First-principles data

Crystal; Symmetry; Theory; Result
ThLa₂O₃Te₂; P4/nmm, No. 129; DFT (r2SCAN); "conventional cell volume 358.6 Å³; number of atoms in the cell 16"
HB3O5; P21; DFT (PBE); cell volume (18 atoms) 129.6 Å³